Calculated properties

| formula | symmetry | case | method | remark | result | experiment |
|---|---|---|---|---|---|---|
| NbCoNiRh | Pmmm | - | r²SCAN | - | Nb 4d partial density of states at the Fermi level per eV per Nb atom 0.15; Co 3d partial density of states at the Fermi level per eV per Co atom 0.53; Ni 3d partial density of states at the Fermi level per eV per Ni atom 0.24; Rh 4d partial density of states at the Fermi level per eV per Rh atom 0.21 | - |
| amorphous Ge22Sb20S39Se19 | - | - | r²SCAN+rVV10 | a learned potential made the glass | harmonic heat capacity at 100 K 0.229 J/g·K; harmonic heat capacity at 150 K 0.283 J/g·K; harmonic heat capacity at 200 K 0.313 J/g·K; harmonic heat capacity at 250 K 0.330 J/g·K; harmonic heat capacity at 300 K 0.340 J/g·K; harmonic heat capacity at 400 K 0.352 J/g·K | - |
| monoclinic K₂Ni(SO₄)₂·6H₂O | P2₁/c, no. 14 | - | r²SCAN+U | - | Ni quadrupolar coupling constant CQ (absolute value) 13.3 MHz; highest ν_NQR(Ni) 6.72 MHz; zz component of the S electric-field-gradient tensor in its principal axis system -0.68 ×10²¹ V/m²; electric field gradient asymmetry η at the sulfur nucleus 0.57; S quadrupolar coupling constant CQ (absolute value) 1.15 MHz; highest ν_NQR(S) 0.604 MHz | - |
| orthorhombic Cu₂NiO₃ | Pmmn, no. 59 | double counting: fixed, bands: r2scan, kelvin: 600 | r²SCAN+DMFT at 600 K with a fixed double counting | - | magnetic-ion PDOS normalized to the total DOS at the poorer DMFT gap edge (0 when the gap is absent or determined by a wide band) 36 % | - |
| orthorhombic ordered Mg₀.₇₅Cd₀.₂₅O | Pmmm, no. 47 | n-type conduction | HSE06 + SOC | - | absolute Seebeck coefficient S(T = 600 K) at doping level N = 1e+18 cm⁻³ -434 μV/K; absolute Seebeck coefficient S(T = 600 K) at doping level N = 1e+19 cm⁻³ -242 μV/K; absolute Seebeck coefficient S(T = 600 K) at doping level N = 1e+20 cm⁻³ -86 μV/K | - |
| cubic AuGdNi₄ | F4̄3m, no. 216 | - | r²SCAN | - | Gd-projected spin moment magnitude from a calculation with spin-orbit coupling 7.06 μB; Ni-projected spin moment magnitude from a calculation with spin-orbit coupling 0.48 μB; total spin magnetization with SOC 5.51 μB per formula unit | - |
| tetragonal Cl₂F₂InRb | P4/mmm, no. 123 | - | r²SCAN+rVV10 shifted to the HSE06 gap | - | ordinary-ray index of refraction at a wavelength of 589 nm 1.57; refractive index n in the crystallographic c direction at λ = 589 nm 1.68 | - |
| monoclinic Cu₂C₂N₃H₂Br₂ | C2/c, no. 15 | - | r²SCAN | - | hole effective mass along a* 5.1 m0; hole effective mass along c 16 m0; mh* along b 35 m0 | - |
| ordered Hf₀.₅Ti₀.₅S₀.₅Se₁.₅ | - | neutral antisite titanium on the hafnium sublattice in a sheet, 36-atom cell, chemical potentials of the pure elements | HSE | doubtful: it includes the strain energy of another functional's geometry | formation energy E_f 0.73 eV | - |
| tetragonal Se₄VY | I4₁/amd, no. 141 | - | GGA-PBEsol | - | lowest Γ-point phonon frequency excluding acoustic modes (imaginary reported as negative) -33.96 cm⁻¹ | - |
| cubic AgCu₃O₁₂V₄ | Im3̄, no. 204 | - | r²SCAN | - | V–O nearest-neighbor distance 1.91 angstrom; Cu–O nearest-neighbor distance 1.96 angstrom; Ag–O nearest-neighbor distance 2.60 angstrom | - |
| monoclinic AsF₁₀H₂Tl | P2₁/c, no. 14 | - | r²SCAN+rVV10 | - | ΔE_hull 0.0 meV per atom; E_coh per atom 3.40 eV atom⁻¹; crystallographic density Dx 4.74 g/cm^3; ΔEf with SOC -2.039 eV atom⁻¹ | - |
| h-BN | - | at 6 GPa | HSE | - | calculated band gap 5.40 eV | BN (h-BN, P63/mmc) at ambient pressure: band gap = 5.97 eV (approximate) |
| tetragonal AlBa₄Mg₃ | P4/mmm, no. 123 | - | r²SCAN | - | calculated band gap 0.00 eV | - |
| tetragonal Al₂Co₃Mn | P4/mmm, no. 123 | - | GGA-PBEsol | - | electronic density of states near the Fermi level (within about 0.2 eV) 0.570 states/eV per atom; spin polarisation of the electronic states near the Fermi level 77.42 %; G_Hill 115.5 GPa; VRH Young's modulus 291.2 GPa; C11 310.3 GPa; C12 144.1 GPa | - |
| trigonal F₆GaInV | P312, no. 149 | - | r²SCAN + SOC | - | magnetic anisotropy constant K 0.030 MJ/m³; magnetocrystalline energy 0.028 meV per magnetic atom | - |
| trigonal Au₃KS₂ | P3̄m1, no. 164 | - | r²SCAN+rVV10 shifted to the HSE06 gap | - | calculated absorption threshold measured from the band-gap energy 0.57 eV; threshold energy for direct absorption of 10 per micrometer 2.74 eV; direct optical absorption coefficient α at λ = 589 nm 0.00 per μm; ideal solar conversion efficiency of a 0.5 micron thick PV cell without phonon-assisted absorption 7.9 % | - |
| tetragonal Ge₄IrLa₂Ru₃ | P4̄m2, no. 115 | - | r²SCAN | - | volume-normalized absorption cross section of a small nanosphere in water (400–700 nm) 15 μm²/μm³; volume-normalized absorption cross section of a small nanosphere in water (700–1350 nm) 7.1 μm²/μm³ | - |
| titanium nitride (100) on a neodymium nitride (100) substrate | - | - | r²SCAN+rVV10 | - | shortest film–substrate distance 1.87 angstrom; interface dipole potential step ΔV 0.0413 eV | - |
| tarapacaite (CrK₂O₄) | - | treated as non-magnetic | r²SCAN+U | - | E_form -2.08 eV atom⁻¹ | CrK2O4 (Pnma): formation enthalpy = -1403.7 kJ/mol (298 K) |
| beta-N₄Si₃ | - | complex of a substitutional carbon impurity at the silicon site and a substitutional aluminum impurity at the silicon site | r²SCAN | - | (0/-) acceptor level above the valence band 0.88 eV; (-/2-) double acceptor level above the valence band 3.86 eV; (2-/3-) triple acceptor level above the valence band 4.11 eV | - |
| tetragonal Co₂GePY | I4mm, no. 107 | - | r²SCAN | - | zz component of the Y electric-field-gradient tensor in its principal axis system -2.80 ×10²¹ V/m²; electric field gradient asymmetry η at the yttrium nucleus 0.00; zz component of the Co electric-field-gradient tensor in its principal axis system -1.96 ×10²¹ V/m²; electric field gradient asymmetry η at the cobalt nucleus 0.22; Co quadrupolar coupling constant CQ (absolute value) 19.9 MHz; highest ν_NQR(Co) 4.24 MHz | - |
| tantalum nitride (101̄1) [P6̄m2] on a bismuth telluride (0001) substrate | - | - | r²SCAN+rVV10 | this method failed a lab check: work of separation | work of separation W_sep 2.08 J/m2 | - |
| La9Al3N2 | P-3m1 | Ga substituting for Al (site 2 of 2), 1 in 6 | r²SCAN | - | a 7.176 angstrom; lattice parameter c 8.810 angstrom; average distance from the dopant site to its 12 nearest neighbors 3.591 angstrom; volumetric strain based on volume per atom -0.419 % | - |